At the r2SCAN level, D023 MnPd3 (at 300 kelvin) shows a median free path (heat carriers) of 11 nm, a median speed (heat carriers) of 2.3 km/s and a median lifetime (heat carriers) of 4.5 ps.
At the r2SCAN level, Sr3LaB24 in Cmmm, No. 65 shows a nearest neighbours (B–B) of 1.69 Å, a nearest neighbours (Sr–B) of 3.06 Å and a nearest neighbours (La–B) of 3.07 Å.
At the r2SCAN+rVV10 level, TaNbCSe2 in P3m1, No. 156 shows a bulk modulus of 72 GPa.
At the r2SCAN with spin–orbit coupling level, holes in Ca2MgSbN in P4/mmm, No. 123 (remark: The undoped crystal's own electrons and holes change the coefficient by 10 μV/K or more up to 10¹⁹ per cm³ at 300 K, up to 10¹⁹ at 600 K and up to 10²⁰ at 900 K, and the second set's often at heavier doping and lower temperature too. Those values hang on the gap, and on giving electrons and holes the same relaxation time. r2SCAN usually makes a gap too narrow. HSE06 gives these bands a gap of 0.05 eV) shows a highest power factor over relaxation time (300 K) of 4.8 ×10¹⁰ W/(m K² s), a highest power factor over relaxation time (600 K) of 8.9 ×10¹⁰ W/(m K² s) and a highest power factor over relaxation time (900 K) of 20 ×10¹⁰ W/(m K² s).
According to r2SCAN, Pb3Zn3(TeO6)(PO4)2 in P321 has an electrons per atom (filled shells, P 3p) of 1.0, a band centre from the valence band top (filled shells, P 3p) of -4.99 eV, an electrons per atom (filled shells, Te 5s) of 0.7, a band centre from the valence band top (filled shells, Te 5s) of -9.36 eV, an electrons per atom (filled shells, Te 5p) of 1.2 and a band centre from the valence band top (filled shells, Te 5p) of -5.13 eV.
According to r2SCAN-L, ScAlSi in Cmcm, No. 63 has an energy of formation of -0.57 eV per atom.
According to PBEsol, Gd3InO in Pm-3m has a lattice constant a of 4.777 Å, a density of 9.179 g/cm³ and a mean distance to the nearest neighbour of 2.586 Å.
According to r2SCAN, Y2IrPdAl4 in Amm2 has a states at Fermi level with spin-orbit coupling of 0.55 per eV per atom.